DFT results

With r2SCAN+rVV10, we obtain for Ba2Sb in No. 139 an average on-site harmonic force constant for barium of 37 N/m and an average on-site harmonic force constant for antimony of 49 N/m.